First-principles data

compound, space group, method, result
CsFeI4, P21/c, r²SCAN+U+rVV10, effective hole mass along the crystallographic c axis 0.91 m_0; hole effective mass along a* 15 m_0; mh* along b 23 m_0
Rb3CaHg2F9, P-3m1, r2SCAN, effective mass of holes in the a–b plane 2.5 m_0; effective hole mass along the crystallographic c axis 3.1 m_0
SrP7, P21/c, r2SCAN, mh* along b 1.0 m_0; effective mass of holes at 15° to the a-axis 1.2 m_0; hole effective mass at 15° from the normal to the ab plane 3.9 m_0
Mg₂AsN₃, "Cmc2₁, #36", r2SCAN, effective hole mass along the crystallographic c axis 0.86 m_0; hole mass along the a-axis 1.6 m_0; mh* along b 3.1 m_0